DFT results

Task: estimate the HSE06 result for K₂Hf₃O₆(O₂) (Cmcm).
Answer: magnetic moment 0.00 μB per formula unit

Q: What does PBEsol give for the Gd-Y-Cd compound Gd₃YCd₁₂ (P6̄m2) (remark: another spin order may be lower)?
A: The total magnetic moment is 21.93 μB per formula unit.

Q: What does r2SCAN give for Zr2Zn2Sn (Fdd2)?
A: The net moment per formula unit is 0.00 μB.

Q: What does r2SCAN give for nickel manganese telluride (NiMnTe₃) (R3̄)?
A: The net magnetic moment is 0.00 μB per formula unit.

Task: estimate the r2SCAN+rVV10 result for NbFe2 (P6222).
Answer: net moment 4.28 μB/formula unit

Q: What does r2SCAN give for Sr2YCu2GaO7 (Ima2)?
A: The magnetic moment is 0.00 μB per formula unit.

Q: What does r2SCANh give for cubic perovskite KMnF3 (Pm-3m) (remark: in its own antiferromagnetic order)?
A: The net moment per formula unit is 0.00 μB.

Q: What does r2SCAN give for Nb8Au3N4 (R3m)?
A: The total magnetic moment is 0.00 μB per formula unit.

Task: estimate the PBEsol+SOC result for the Mg-Zr-Fe compound MgZrFe₄ (F4̄3m).
Answer: total spin moment 6.39 μB per formula unit

Q: What does vdW-DF-cx give for zirconium manganese gallium germanide (ZrMn₆GaGe₅) (P6̄m2) (remark: other calculations of this phase find no net moment)?
A: The total magnetic moment per formula unit is 11.32 μB.

Task: estimate the r2SCAN result for NaCu(SO₄)F (C2/c).
Answer: total magnetic moment 0.00 μB/formula unit

Q: What does r2SCAN give for titanium niobium gallium carbide (TiNb₂GaC₂) (P6₃/mmc)?
A: The magnetic moment per formula unit is 0.00 μB.

Task: estimate the PBE result for barium copper arsenide (BaCuAs) (P6₃/mmc).
Answer: total magnetic moment 0.00 μB per formula unit

Q: What does PBEsol give for Ti₂TaO₂N (Amm2)?
A: The total magnetic moment per formula unit is 0.00 μB.

Q: What does r2SCAN give for cesium vanadium trioxide (CsVO₃) (Pbcm)?
A: The total spin moment is 0.00 μB per formula unit.

Task: estimate the PBEsol result for the Co-Ni compound Co₄Ni₃ (P6₃/m).
Answer: net moment per formula unit 8.47 μB

Q: What does r2SCAN give for Ca6PN2 (C2/m)?
A: The magnetic moment is 1.00 μB per formula unit.

Q: What does r2SCAN give for the La-Cu-Zn compound LaCuZn₃ (Cmcm)?
A: The magnetic moment is 0.00 μB per formula unit.

Task: estimate the B3LYP result for zinc lanthanum manganese oxide (ZnLa₂MnO₆) (R3̄) (remark: other calculations of this phase find no net moment).
Answer: net magnetic moment 3.0 μB per formula unit

Q: What does r2SCAN0 give for CuSO₄·5H₂O (P1̄)?
A: The total magnetic moment is 1.00 μB per formula unit.

Task: estimate the r2SCAN result for the Co-Pd-Be compound CoPd₂Be₂ (I4/mmm).
Answer: magnetic moment per formula unit 0.7 μB

Task: estimate the r2SCAN+rVV10 result for K2Ce2Se5 (Cmce).
Answer: net magnetic moment 0.00 μB per formula unit

Task: estimate the HSE06 result for calcium rhenium fluoride (CaReF₆) (R3̄) (remark: other calculations of this phase find no net moment).
Answer: magnetic moment 3.00 μB/formula unit

Q: What does HSE06 give for Sr2ZnWO6 (I4/m)?
A: The net magnetic moment per f.u. is 0.00 Bohr magnetons.